Crystal, Symmetry, System, Theory, Result
Hg2SnGeSb3P, #1, at 4 GPa, SCAN+rVV10, electronic density of states near the Fermi level (within about 0.2 eV) 0.032 states/eV per atom
Ca2NAt, R-3m, -, DFT (r2SCAN), mean Ca on-site force constant 90 N/m; mean N on-site force constant 88 N/m; mean At on-site force constant 65 N/m